Calculated properties

At the r²SCAN+U+rVV10 level, MnCaNaCl5 (space group C2/c) shows an electron effective mass mn* (density of states) of 0.79 m_0, an effective DOS Nc (T = 300 K) of 1.8e+19 cm⁻³, a gap to the next-higher conduction band in the same spin channel of 0.05 eV, a mh* of 6.0 m_0, a density-of-states mass md* for holes of 6.4 m_0 and a valence-band effective DOS at 300 K of 4.1e+20 cm⁻³.
According to r²SCAN+rVV10, C7H5BrClNO2 (space group P1) has an electron effective mass mn* (density of states) of 4.9 m_0, an effective DOS Nc (T = 300 K) of 2.7e+20 cm⁻³, an energy distance from the lowest conduction band to the next of 0.01 eV, a mh* of 43 m_0, a density-of-states mass md* for holes of 17 m_0 and a valence-band effective DOS at 300 K of 1.8e+21 cm⁻³.
At the r²SCAN+rVV10 level, C5H3ClN2O2 (space group P21/c) shows an electron effective mass mn* (density of states) of 6.3 m_0, an effective DOS Nc (T = 300 K) of 4e+20 cm⁻³, an energy distance from the lowest conduction band to the next of 0.00 eV, a mh* of 3.1 m_0, a density-of-states mass md* for holes of 5.1 m_0 and a valence-band effective DOS at 300 K of 2.9e+20 cm⁻³.
According to r²SCAN+rVV10, Hg2TlCs3Br8 (space group P-3m1) has an electron effective mass mn* (density of states) of 0.79 m_0, an effective DOS Nc (T = 300 K) of 1.8e+19 cm⁻³, an energy distance from the lowest conduction band to the next of 1.03 eV, a mh* of 1.4 m_0, a density-of-states mass md* for holes of 2.1 m_0 and a valence-band effective DOS at 300 K of 7.7e+19 cm⁻³.
According to r²SCAN, CdAg2F4 (space group Cmmm) has an electron effective mass mn* (density of states) of 0.50 m_0, an effective DOS Nc (T = 300 K) of 8.8e+18 cm⁻³, an energy distance from the lowest conduction band to the next of 4.62 eV, a mh* of 1.7 m_0, a density-of-states mass md* for holes of 6.0 m_0 and a valence-band effective DOS at 300 K of 3.7e+20 cm⁻³.
According to r²SCAN+rVV10, Zn2BaRb2S4 (space group C2/m) has an electron effective mass mn* (density of states) of 0.32 m_0, an effective DOS Nc (T = 300 K) of 4.6e+18 cm⁻³, an energy distance from the lowest conduction band to the next of 0.59 eV, a mh* of 1.3 m_0, a density-of-states mass md* for holes of 3.0 m_0 and a valence-band effective DOS at 300 K of 1.3e+20 cm⁻³.
At the r²SCAN+U level, KMo2P4O14 (space group P-1) shows an electron effective mass mn* (density of states) of 7.5 m_0, an effective DOS Nc (T = 300 K) of 5.1e+20 cm⁻³, a gap to the next-higher conduction band in the same spin channel of 1.14 eV, a mh* of 7.9 m_0, a density-of-states mass md* for holes of 6.8 m_0 and a valence-band effective DOS at 300 K of 4.5e+20 cm⁻³.
According to r²SCAN+rVV10, NHS2O4Cl2 (space group P21/c) has an electron effective mass mn* (density of states) of 1.8 m_0, an effective DOS Nc (T = 300 K) of 5.9e+19 cm⁻³, an energy distance from the lowest conduction band to the next of 0.04 eV, a mh* of 8.4 m_0, a density-of-states mass md* for holes of 13 m_0 and a valence-band effective DOS at 300 K of 1.2e+21 cm⁻³.
At the r²SCAN+rVV10 level, C8H6Br4 (space group P-1) shows an electron effective mass mn* (density of states) of 5.7 m_0, an effective DOS Nc (T = 300 K) of 3.4e+20 cm⁻³, an energy distance from the lowest conduction band to the next of 0.73 eV, a mh* of 2.9 m_0, a density-of-states mass md* for holes of 4.0 m_0 and a valence-band effective DOS at 300 K of 2e+20 cm⁻³.
According to r²SCAN, Ra3Tc2O7 (space group I4/mmm) has an electron effective mass mn* (density of states) of 1.5 m_0, an effective DOS Nc (T = 300 K) of 4.6e+19 cm⁻³, a gap to the next-higher conduction band in the same spin channel of 0.00 eV, a mh* of 4.7 m_0, a density-of-states mass md* for holes of 5.7 m_0 and a valence-band effective DOS at 300 K of 3.5e+20 cm⁻³.
According to r²SCAN+rVV10, CeSrLi2Cl8 (space group P2/m) has an electron effective mass mn* (density of states) of 37 m_0, an effective DOS Nc (T = 300 K) of 5.6e+21 cm⁻³, an energy distance from the lowest conduction band to the next of 0.09 eV, a mh* of 14 m_0, a density-of-states mass md* for holes of 15 m_0 and a valence-band effective DOS at 300 K of 1.5e+21 cm⁻³.
At the r²SCAN level, InGaN2 (space group I-42d) shows an electron effective mass mn* (density of states) of 0.090 m_0, an effective DOS Nc (T = 300 K) of 6.8e+17 cm⁻³, an energy distance from the lowest conduction band to the next of 2.53 eV, a mh* of 0.94 m_0, a density-of-states mass md* for holes of 1.5 m_0 and a valence-band effective DOS at 300 K of 4.8e+19 cm⁻³.
At the r²SCAN+rVV10 level, C14H13N2O6V (space group P-1) shows an electron effective mass mn* (density of states) of 13 m_0, an effective DOS Nc (T = 300 K) of 1.2e+21 cm⁻³, an energy distance from the lowest conduction band to the next of 0.02 eV, a mh* of 2.7 m_0, a density-of-states mass md* for holes of 4.6 m_0 and a valence-band effective DOS at 300 K of 2.5e+20 cm⁻³.
At the r²SCAN level, RhBa4O6 (space group R-3c) shows an electron effective mass mn* (density of states) of 12 m_0, an effective DOS Nc (T = 300 K) of 1e+21 cm⁻³, a gap to the next-higher conduction band in the same spin channel of 0.00 eV, a mh* of 2.8 m_0, a density-of-states mass md* for holes of 2.9 m_0 and a valence-band effective DOS at 300 K of 1.2e+20 cm⁻³.
According to r²SCAN+rVV10, Sc5CuTe8 (space group F-43m) has an electron effective mass mn* (density of states) of 0.55 m_0, an effective DOS Nc (T = 300 K) of 1e+19 cm⁻³, an energy distance from the lowest conduction band to the next of 0.17 eV, a mh* of 0.98 m_0, a density-of-states mass md* for holes of 2.1 m_0 and a valence-band effective DOS at 300 K of 7.7e+19 cm⁻³.
At the r²SCAN+rVV10 level, H-form P4O10 shows an electron effective mass mn* (density of states) of 0.67 m_0, an effective DOS Nc (T = 300 K) of 1.4e+19 cm⁻³, an energy distance from the lowest conduction band to the next of 1.34 eV, a mh* of 39 m_0, a density-of-states mass md* for holes of 36 m_0 and a valence-band effective DOS at 300 K of 5.4e+21 cm⁻³.